PBEsol+DMFT predicts that hexagonal MgNi2Al in P63/mmc has an electronic heat capacity coefficient γ of 5.996 mJ/(mol K²).
r2SCAN meta-GGA predicts that monoclinic U2Co6Al19 in C2/m has an energy above hull of 0.0 meV/atom, a cohesive energy of 4.38 eV/atom, a states at Fermi level of 0.31 per eV per atom, an unenhanced Sommerfeld coefficient of 19.4 mJ/(mol K²), a density of 5.43 g/cm³ and a formation energy with spin-orbit coupling of -0.395 eV/atom.
r2SCAN meta-GGA gives hexagonal Sc4SnN2S in P-6m2 an energy above hull of 45 meV/atom, a cohesive energy of 5.75 eV/atom, a states at Fermi level of 0.34 per eV per atom, an unenhanced Sommerfeld coefficient of 6.48 mJ/(mol K²), a density of 4.75 g/cm³ and a formation energy with spin-orbit coupling of -1.761 eV/atom.
r2SCAN meta-GGA predicts that Au8Al3 in which Ag and In respectively replace 16 of 32 Au and 4 of 12 Al atoms (remark: it fails the test of stability) has a volume change on forming from the elements of -2.58 %, a heat of formation of -0.200 eV/atom and an energy above competing phases of 0.0094 eV/atom.
r2SCAN, harmonic predicts that cubic La4As3 in I-43d has a ratio of the lowest phonon gap's upper edge to its lower (1 if there is no gap) by r2SCAN of 1.3, a zero-point energy by r2SCAN of 20.2 meV per atom and a vibrational entropy at 298 K by r2SCAN of 303.8 J/(mol K).
r2SCAN meta-GGA predicts that orthorhombic ScRuB2 in Pnma has an energy above hull of 22 meV/atom, a cohesive energy of 6.44 eV/atom, a states at Fermi level of 0.50 per eV per atom, an unenhanced Sommerfeld coefficient of 4.72 mJ/(mol K²) and a density of 6.22 g/cm³.
PBEsol+DMFT gives orthorhombic Zr3Co3Zn2Hg in Ama2 (Pm site ordering, fraction of unlike pairs = 67%) an electronic heat capacity coefficient γ of 24.714 mJ/(mol K²).
PBEsol+DMFT gives triclinic Ni2SeTe2 in P-1 an electronic heat capacity coefficient γ of 8.180 mJ/(mol K²).
r2SCAN meta-GGA predicts that TiPd9Zn2 in P4/mmm has an energy above hull of 38 meV/atom, a cohesive energy of 4.16 eV/atom, a states at Fermi level of 0.84 per eV per atom, an unenhanced Sommerfeld coefficient of 23.8 mJ/(mol K²) and a density of 10.76 g/cm³.
r2SCAN meta-GGA predicts that rhombohedral Ir3In4 in R-3m has an energy above hull of 23 meV/atom, a cohesive energy of 4.64 eV/atom, a states at Fermi level of 0.46 per eV per atom, an unenhanced Sommerfeld coefficient of 7.56 mJ/(mol K²), a density of 13.24 g/cm³ and a formation energy with spin-orbit coupling of -0.199 eV/atom.
PBEsol+DMFT predicts that rhombohedral Ti3NiS6 in R-3 has an electronic heat capacity coefficient γ of 11.91 mJ/(mol K²). Experiment gives Ni0.3333TiS2 (alloy) a Sommerfeld coefficient of 10 mJ/(mol K²).
r2SCAN meta-GGA predicts that Sc5As4S in Immm has an energy above hull of 3 meV/atom, a cohesive energy of 5.18 eV/atom, a states at Fermi level of 0.20 per eV per atom, an unenhanced Sommerfeld coefficient of 4.8 mJ/(mol K²) and a density of 4.63 g/cm³.
PBEsol+DMFT gives hexagonal MoIr3Co2 in P-6m2 (in the MoCu3Co2 lattice) an electronic heat capacity coefficient γ of 39.246 mJ/(mol K²).
r2SCAN meta-GGA predicts that tetragonal ordered LaMg0.2Zn0.8 in P4/mmm has an energy above hull of 0.0 meV/atom, a cohesive energy of 3.01 eV/atom, a states at Fermi level of 0.96 per eV per atom, an unenhanced Sommerfeld coefficient of 4.54 mJ/(mol K²) and a density of 5.94 g/cm³.
PBEsol+DMFT predicts that the (100) surface of tetragonal Ir2NiO6 in P42/mnm (film thickness 4.4 Å) has an electronic heat capacity coefficient γ of 59.130 mJ/(mol K²).
PBEsol+DMFT gives cubic TiIrPdCu in F-43m an electronic heat capacity coefficient γ of 2.464 mJ/(mol K²).
r2SCAN meta-GGA gives hexagonal Sc3Ni11Si4 in P63/mmc an energy above hull of 85 meV/atom, a cohesive energy of 5.15 eV/atom, a states at Fermi level of 0.74 per eV per atom, an unenhanced Sommerfeld coefficient of 31.3 mJ/(mol K²) and a density of 6.68 g/cm³.
r2SCAN meta-GGA predicts that monoclinic BaSrHfZrO6 in P21 has a vibrational entropy (50 K) of 22 J/(mol K), a vibrational entropy (100 K) of 74 J/(mol K), a vibrational entropy (200 K) of 173 J/(mol K), a vibrational entropy (298 K) of 250 J/(mol K), a vibrational entropy (600 K) of 406 J/(mol K) and a vibrational entropy (1000 K) of 529 J/(mol K).
r2SCAN meta-GGA gives orthorhombic YCoGa4 in Cmcm an energy above hull of 18 meV/atom, a cohesive energy of 3.85 eV/atom, a states at Fermi level of 0.32 per eV per atom, an unenhanced Sommerfeld coefficient of 4.44 mJ/(mol K²) and a density of 7.06 g/cm³.
DFT-LDA gives Nb3Pd in Pm-3n a lowest optical phonon at the zone centre (negative if imaginary) of 82.32 cm⁻¹, a mean linear thermal expansion coefficient at 300 K of 6.558 10⁻⁶/K, a mean Grüneisen parameter at 300 K of 1.752, a heat capacity at constant pressure at 300 K of 99.12 J/(mol K) and an entropy at 298.15 K of 141.52 J/(mol K).
PBEsol+DMFT gives tetragonal MoFeIr2 in P4/mmm an electronic heat capacity coefficient γ of 9.568 mJ/(mol K²).
r2SCAN meta-GGA predicts that O3-type NaCrS2 in R-3m has a vibrational entropy (50 K) of 4.8 J/(mol K), a vibrational entropy (100 K) of 24.0 J/(mol K), a vibrational entropy (200 K) of 68.8 J/(mol K), a vibrational entropy (298 K) of 102.4 J/(mol K), a vibrational entropy (600 K) of 168.4 J/(mol K) and a vibrational entropy (1000 K) of 218.4 J/(mol K).
r2SCAN meta-GGA gives K3NpO4 in P2/c an isochoric heat capacity (50 K) of 45.6 J/(mol K), an isochoric heat capacity (100 K) of 96.8 J/(mol K), an isochoric heat capacity (200 K) of 152.8 J/(mol K), an isochoric heat capacity (298 K) of 174.4 J/(mol K), an isochoric heat capacity (600 K) of 192.0 J/(mol K) and an isochoric heat capacity (1000 K) of 196.8 J/(mol K).
r2SCAN meta-GGA predicts that tetragonal Sc5GeTe4 in I4/m has an isochoric heat capacity (50 K) of 88 J/(mol K), an isochoric heat capacity (100 K) of 174 J/(mol K), an isochoric heat capacity (200 K) of 226 J/(mol K), an isochoric heat capacity (298 K) of 238 J/(mol K), an isochoric heat capacity (600 K) of 247 J/(mol K) and an isochoric heat capacity (1000 K) of 248 J/(mol K).